{"compound": "Ta2Se3(10-1) deposited on rhombohedral GeTe(11-20)", "method": "r2SCAN+rVV10", "remark": "this method failed a lab check: work of separation", "interface separation energy [J/m²]": 0.36}
{"compound": "triclinic Mn3(SeO3)4", "space_group": "#2", "method": "r2SCAN+U+rVV10", "mh* (∥ layers) [m₀]": 7.4, "hole density-of-states effective mass [m₀]": 4.5, "valence band effective density of states Nv at room temperature [cm^-3]": 2.4e+20, "E(VB) − E(VB−1) in the spin channel of the valence-band maximum [eV]": 0.11, "magnitude of the VBM offset between spin channels [eV]": 1.18}